Computed values

monoclinic Cu2 Se3 Si1 (space group Cc, no. 9) by r2SCAN meta-GGA -> unit cell volume (Z = 4) 496.1 Å³, volume per atom 20.67 Å³